Calculated properties

BaLi2Si in Pmmn / r2SCAN + SOC (remark: The undoped crystal's own electrons and holes change the coefficient by 10 μV/K or more up to 10²⁰ per cm³ at 300 K, up to 10²⁰ at 600 K and up to 10²⁰ at 900 K, and the second set's often at heavier doping and lower temperature too. Those values hang on the overlap, and on giving electrons and holes the same relaxation time. r2SCAN can close a real gap. HSE06 gives these bands no gap) / intrinsic Seebeck coefficient along the c axis at 300 K -78 uV/K / intrinsic Seebeck coefficient along the c axis at 600 K -118 uV/K / intrinsic Seebeck coefficient along the c axis at 900 K -136 uV/K
PtGeSe4 in C2/m / r2SCAN + SOC (remark: The undoped crystal's own electrons and holes change the coefficient by 10 μV/K or more up to 10¹⁸ per cm³ at 600 K and up to 10¹⁹ at 900 K, and the second set's often at heavier doping and lower temperature too. Those values hang on the gap, and on giving electrons and holes the same relaxation time. r2SCAN usually makes a gap too narrow. HSE06 gives these bands a gap of 0.94 eV) / undoped thermopower at 600 K with ∇T along the direction of best electrical conduction 393 uV/K / undoped thermopower at 900 K with ∇T along the direction of best electrical conduction 265 uV/K / 600 K undoped thermopower along the axis of second-highest σ -129 uV/K / 900 K undoped thermopower along the axis of second-highest σ -119 uV/K / thermopower S at 600 K (undoped, direction of third-highest electrical conductivity) -295 uV/K / thermopower S at 900 K (undoped, direction of third-highest electrical conductivity) -48 uV/K
tungsten aluminium boride MAB phase / HSE06 + SOC / Seebeck coefficient S of the undoped material at 300 K -16 uV/K / Seebeck coefficient S of the undoped material at 600 K -24 uV/K / Seebeck coefficient S of the undoped material at 900 K -26 uV/K
germanium(II) selenide in R-3m / HSE06 + SOC / Seebeck coefficient S_a of the undoped material at 300 K -282 uV/K / Seebeck coefficient S_a of the undoped material at 600 K -155 uV/K / Seebeck coefficient S_a of the undoped material at 900 K -114 uV/K / intrinsic Seebeck coefficient along the c axis at 300 K 17 uV/K / intrinsic Seebeck coefficient along the c axis at 600 K -12 uV/K / intrinsic Seebeck coefficient along the c axis at 900 K -22 uV/K
Ba2Mg2Sb3 in C2/m / r2SCAN + SOC (remark: The undoped crystal's own electrons and holes change the coefficient by 10 μV/K or more up to 10¹⁸ per cm³ at 600 K and up to 10¹⁹ at 900 K, and the second set's often at heavier doping and lower temperature too. Those values hang on the gap, and on giving electrons and holes the same relaxation time. r2SCAN usually makes a gap too narrow. HSE06 gives these bands a gap of 0.68 eV) / Seebeck coefficient S of the undoped material at 600 K 26 uV/K / Seebeck coefficient S of the undoped material at 900 K 45 uV/K
Sn2Zn2As3N in C2 / r2SCAN + SOC (remark: The undoped crystal's own electrons and holes change the coefficient by 10 μV/K or more up to 10¹⁹ per cm³ at 300 K, up to 10²⁰ at 600 K and up to 10²⁰ at 900 K, and the second set's often at heavier doping and lower temperature too. Those values, of which some even have their sign reversed, hang on the gap, and on giving electrons and holes the same relaxation time. r2SCAN usually makes a gap too narrow. HSE06 gives these bands a gap of 0.27 eV) / undoped thermopower at 300 K with ∇T along the direction of best electrical conduction -25 uV/K / undoped thermopower at 600 K with ∇T along the direction of best electrical conduction -21 uV/K / undoped thermopower at 900 K with ∇T along the direction of best electrical conduction -28 uV/K / 300 K undoped thermopower along the axis of second-highest σ -77 uV/K / 600 K undoped thermopower along the axis of second-highest σ -58 uV/K / 900 K undoped thermopower along the axis of second-highest σ -55 uV/K
Cu2CrS4 in I-42m / HSE06 + SOC / Seebeck coefficient S_a of the undoped material at 600 K 664 uV/K / Seebeck coefficient S_a of the undoped material at 900 K 491 uV/K / intrinsic Seebeck coefficient along the c axis at 600 K -630 uV/K / intrinsic Seebeck coefficient along the c axis at 900 K -134 uV/K
silver indium ditelluride in P-4m2 / HSE06 + SOC / Seebeck coefficient S of the undoped material at 300 K -537 uV/K / Seebeck coefficient S of the undoped material at 600 K -282 uV/K / Seebeck coefficient S of the undoped material at 900 K -196 uV/K
Pd2Ni2Zr3Sb4 in Pm / HSE06 + SOC / Seebeck coefficient S of the undoped material at 300 K -17 uV/K / Seebeck coefficient S of the undoped material at 600 K -20 uV/K / Seebeck coefficient S of the undoped material at 900 K -23 uV/K
Sn3Bi2Se6 in R-3m / HSE06 + SOC / Seebeck coefficient S_a of the undoped material at 300 K 73 uV/K / Seebeck coefficient S_a of the undoped material at 600 K 82 uV/K / Seebeck coefficient S_a of the undoped material at 900 K 63 uV/K
trisilver phosphate in C2/c / r2SCAN + SOC (remark: The undoped crystal's own electrons and holes change the coefficient by 10 μV/K or more up to 10¹⁸ per cm³ at 600 K and up to 10¹⁹ at 900 K, and the second set's often at heavier doping and lower temperature too. Those values, of which some even have their sign reversed, hang on the gap, and on giving electrons and holes the same relaxation time. r2SCAN usually makes a gap too narrow. HSE06 gives these bands a gap of 1.76 eV) / Seebeck coefficient S of the undoped material at 600 K -375 uV/K / Seebeck coefficient S of the undoped material at 900 K -301 uV/K
BiTe2 in C2/m / HSE06 + SOC / undoped thermopower at 300 K with ∇T along the direction of best electrical conduction -138 uV/K / undoped thermopower at 600 K with ∇T along the direction of best electrical conduction -81 uV/K / undoped thermopower at 900 K with ∇T along the direction of best electrical conduction -46 uV/K / 300 K undoped thermopower along the axis of second-highest σ 122 uV/K / 600 K undoped thermopower along the axis of second-highest σ 91 uV/K / 900 K undoped thermopower along the axis of second-highest σ 88 uV/K
InRh2Ta2Sb in I-42d / HSE06 + SOC / Seebeck coefficient S_a of the undoped material at 900 K -98 uV/K / intrinsic Seebeck coefficient along the c axis at 600 K -841 uV/K / intrinsic Seebeck coefficient along the c axis at 900 K -590 uV/K
BiTeS in C2/m / HSE06 + SOC / undoped thermopower at 300 K with ∇T along the direction of best electrical conduction -110 uV/K / undoped thermopower at 600 K with ∇T along the direction of best electrical conduction -205 uV/K / undoped thermopower at 900 K with ∇T along the direction of best electrical conduction -222 uV/K / 300 K undoped thermopower along the axis of second-highest σ 101 uV/K / 600 K undoped thermopower along the axis of second-highest σ 126 uV/K / 900 K undoped thermopower along the axis of second-highest σ 137 uV/K
barium diselenide in C2/c / r2SCAN + SOC (remark: The undoped crystal's own electrons and holes change the coefficient by 10 μV/K or more up to 10¹⁹ per cm³ at 900 K, and the second set's often at heavier doping and lower temperature too. Those values, of which some even have their sign reversed, hang on the gap, and on giving electrons and holes the same relaxation time. r2SCAN usually makes a gap too narrow. HSE06 gives these bands a gap of 1.58 eV) / Seebeck coefficient S of the undoped material at 600 K -746 uV/K / Seebeck coefficient S of the undoped material at 900 K -550 uV/K
BeCd4Te5 in I-4 / r2SCAN + SOC / Seebeck coefficient S of the undoped material at 900 K -474 uV/K